First-principles data

Crystal & Symmetry & Functional & Result \\
\hline
ZnBeS2 & Pna21 & r²SCAN & energy above hull (E$_{hull}$) 14 meV/atom; E$_{coh}$ 3.88 eV per atom; crystal density 3.42 g/cc \\
MgCdTe$_2$ & I-42d, #122 & r²SCAN+rVV10 & energy above hull (E$_{hull}$) 3 meV/atom; E$_{coh}$ 2.81 eV per atom; crystal density 4.79 g/cc; formation energy with SOC -0.762 eV per atom \\
Zn2TcBr8 & C2/m & r²SCAN+rVV10 & energy above hull (E$_{hull}$) 62 meV/atom; E$_{coh}$ 2.74 eV per atom; crystal density 4.53 g/cc \\
Tl$_4$BiPa$_3$O$_{12}$ & Im-3m, #229 & r²SCAN & energy above hull (E$_{hull}$) 53 meV/atom; E$_{coh}$ 5.62 eV per atom; crystal density 9.72 g/cc; formation energy with SOC -2.381 eV per atom \\